Calculated properties

At the HSE06 level, the Al–Y complex (AlHf–YHf) in monoclinic hafnium dioxide (remark: the host may rearrange around Al_Hf–Y_Hf(0)) shows a metastable transition level above valence band (0/-1) of 1.67 eV and a metastable transition level below conduction band (0/-1) of 4.02 eV.